{"formula": "PbGaO(BO3)", "sg": "Pnma, no. 62", "xc": "r2SCAN meta-GGA", "total magnetic moment per formula unit [μB]": 0.00}
{"formula": "red bronze KMo3O9", "sg": "C2/m", "xc": "revTPSS", "total magnetic moment [μB/formula unit]": 0.00}
{"formula": "AgCuZnSiSe4", "sg": "I-4, no. 82", "xc": "r2SCAN meta-GGA", "magnetic moment [μB/formula unit]": 0.00}
{"formula": "La4Zn3Bi8", "sg": "I-42m, no. 121", "xc": "r2SCAN+rVV10", "magnetic moment [μB per formula unit]": 0.00}